Simulation summary

[r2SCAN+rVV10] tetragonal Sr2ZnN2(001) with a face-centered cubic Pt(100) overlayer (remark: this method failed a lab check: work of separation): work of separation = 1.85 J/m²
[DFT-r2SCAN] ordered W0.5Mo0.5 in Fd-3m, (100) face, outermost layer WMo, subsurface WMo: tensile surface stress averaged over directions = 2.6 N/m
[DFT-HSE06] Mn in P6_3/mmc, (0001) face, slab thickness = 15.9 Å: computed band gap = 0.00 eV; vs experiment: bulk Mn (phase not stated): band gap = 0 eV (a metal, no gap)
[r2SCAN+rVV10] AlAsSeZn in Pmn2_1: shear modulus = 37 GPa, Young's modulus = 94 GPa
[DFT-r2SCAN] BiMg2O6V in Cmcm, (110) face, outermost layer MgO, subsurface 2 O: surface energy = 0.92 J/m2
[DFT-HSE06] CuFPbSe in P4/nmm: volume = 18.6 Å³/atom
[PET-OMat-S (machine-learned potential)] Ge3PtY in I4mm: volume = 19.9 Å³/atom
[DFT-r2SCAN] Ge4Ir2La3 in C2/m: plasma frequency = 2.77 eV, rms Fermi velocity = 3.48 ×10⁵ m/s, resistivity times mean free path = 24.3 ×10⁻¹⁶ Ω m², lowest plasma frequency = 1.92 eV, highest plasma frequency = 3.39 eV, resistivity times mean free path along best axis = 17.0 ×10⁻¹⁶ Ω m²
[DFT-r2SCAN] As4CrLa2Pt3 in P-4m2: mean Bader charge (La) = 1.64 e, mean Bader charge (Cr) = 0.70 e, mean Bader charge (Pt) = -0.86 e, mean Bader charge (As) = -0.35 e
[DFT-r2SCAN] BCr3O6 in Pnma (remark: the magnetic order is undecided): net magnetic moment = 0.00 μB/atom
[DFT-r2SCAN] MoSI in F-43m: formation energy = -0.73 eV/atom
[r2SCAN+rVV10] BeHgSe2 in I-42d, (001) face: surface energy = 0.57 J/m2
[DFT-HSE06] fresnoite-type O8Rb2V3: sizes of the largest moments within atomic spheres (V) = 0.68 μB
[B3LYP] cubic KO3Ta: lattice constant a = 4.017 Å; vs experiment: a = 3.989 Å (perovskite, cubic, 298 K)
[DFT-PBEsol] Hf2Ir3MoTi2 in I-4m2, (001) biaxial strain, ε = +0.5%: energy relative to the unstrained cell = 0.912 meV/atom, mean in-plane stress, positive in tension = 1.921 GPa
[DFT-r2SCAN] glassy Ta0.5Y0.5 (remark: a learned potential made the glass): Kubo-Greenwood resistivity at 300 K = 193 μΩ cm
[r2SCAN+U and HSE06] CrCsO7P2 in P2_1/c: static dielectric constant = 6.4
[DFT (LDA)] Cu9GeIn2 in P4/mmm, (110) biaxial strain, ε = -1%: volume = 12.5 Å³/atom
[DFT-PBEsol] Al2SSeTe in Cc (remark: without LO-TO splitting): highest zone-center phonon frequency = 459 cm-1
[DFT-r2SCAN] CuMg3Y4 in P4/mmm: mean Bader charge (Y) = 1.11 e, mean Bader charge (Mg) = -0.84 e, mean Bader charge (Cu) = -1.91 e
[DFT-r2SCAN] CrLa2S6Sc in P2_1/c, calculated at 300 K: cubic forces at classical thermal displacements percent of harmonic = 17, four phonon percent of heat carrying phonons scattering = 6, tunnelling percent of conductivity = 10
[DFT-PBEsol] ordered Cd0.25Hg0.25Zn0.5Se in P-42m: lowest optical phonon at the zone centre (negative if imaginary) = 30.69 cm⁻¹
[DFT-r2SCAN] Al11Ir7Os3 in R3m: density = 12.62 g/cm³, energy above competing phases = 57 meV/atom, cohesive energy = 6.27 eV/atom, states at Fermi level = 0.33 per eV per atom
[DFT-r2SCAN] Ge3Li2Nd2 in Cmcm, (001) face, outermost layer LiGe, subsurface Nd2Ge: tensile surface stress averaged over directions = 1.9 N/m
[r2SCAN + SOC] Fe4NbTi3 in P4/mmm: magnetic anisotropy constant = -0.21 MJ/m³, magnetic anisotropy energy = -0.036 meV per magnetic atom, spin magnetisation = 0.27 T
[DFT-r2SCAN] CoNi5 in P-6m2: site moments (Co) = 2.02 μB
[DFT-HSE06] O0.75W0.25 glass, H_O defect (remark: this method failed its lab check; a learned potential made the glass; the carrier often lies away from the defect): standard deviation over sites of the transition level above valence band (0/-1) = 0.23 eV, standard deviation over sites of the transition level above valence band (+1/-1) = 0.15 eV
[r2SCAN+U] Pr2NiO4 in P42/ncm, at 300 K: lattice thermal conductivity (a) = 3.4 W/(m K), lattice thermal conductivity (b) = 3.4 W/(m K), lattice thermal conductivity (c) = 3.6 W/(m K)
[r2SCAN shifted to the HSE06 gap] Rb2CuCr4O14·2H2O in P-1: refractive index at long wavelengths = 1.86, electronic permittivity = 3.45, refractive index at 589 nm = 1.90, birefringence at long wavelengths = 0.127, birefringence at 589 nm = 0.143, Abbe number = 25
[DFT-r2SCAN] ScZr3Pd12 in P4/mmm: field gradient Vzz (Sc) = 0.16 ×10²¹ V/m², field gradient's asymmetry (Sc) = 0.00, quadrupole coupling size (Sc) = 0.863 MHz, highest NQR line (Sc) = 0.185 MHz
[DFT-PBEsol] DyAlO3 in Pnma, (001) surface, 5.2 Å film: largest spin moment on one atom = 4.801 μB
[DFT-r2SCAN] Cu3Sb4Sc3 in I-43d: mean electron effective mass = 0.38 m_e